{"formula": "B4FeLu", "sg": "Cmmm", "xc": "r²SCAN", "max. atomic moment [μ_B]": 1.51, "magnetisation μ0M [T]": 0.30, "magnitude of the spin polarization at the Fermi level [%]": 8, "FM stabilisation energy against the most favourable competing order [meV per magnetic atom]": 1}
{"formula": "Cu3Au-type InLa3", "xc": "r²SCAN", "remark": "the magnetic order is undecided", "max. atomic moment [μ_B]": 0.21, "magnetisation μ0M [T]": 0.08, "magnitude of the spin polarization at the Fermi level [%]": 16, "FM stabilisation energy against the most favourable competing order [meV per magnetic atom]": 2}
{"formula": "NaV2O4", "sg": "P2/m", "xc": "r²SCAN", "remark": "the magnetic order is undecided", "max. atomic moment [μ_B]": 1.19, "magnetisation μ0M [T]": 0.43, "magnitude of the spin polarization at the Fermi level [%]": 100, "FM stabilisation energy against the most favourable competing order [meV per magnetic atom]": 0.0}
{"formula": "MnO3V", "sg": "P1", "xc": "r²SCAN", "max. atomic moment [μ_B]": 3.75, "magnetisation μ0M [T]": 0.00, "FM stabilisation energy against the most favourable competing order [meV per magnetic atom]": -14.1}
{"formula": "Be2CuTi", "sg": "R-3m", "xc": "r²SCAN", "max. atomic moment [μ_B]": 0.80, "magnetisation μ0M [T]": 0.24, "magnitude of the spin polarization at the Fermi level [%]": 10, "FM stabilisation energy against the most favourable competing order [meV per magnetic atom]": 71.8}
{"formula": "FeVI", "sg": "P-3m1", "xc": "r2SCAN+rVV10", "max. atomic moment [μ_B]": 2.70, "magnetisation μ0M [T]": 0.13, "magnitude of the spin polarization at the Fermi level [%]": 5}
{"formula": "Co2F3Li6NiO6", "sg": "C2/m", "xc": "r2SCAN+U", "remark": "the magnetic order is undecided", "max. atomic moment [μ_B]": 0.98, "magnetisation μ0M [T]": 0.08, "FM stabilisation energy against the most favourable competing order [meV per magnetic atom]": 0.0}
{"formula": "F4MnO2Te", "sg": "P-1", "xc": "r2SCAN+U", "max. atomic moment [μ_B]": 4.11, "magnetisation μ0M [T]": 0.00, "FM stabilisation energy against the most favourable competing order [meV per magnetic atom]": -15}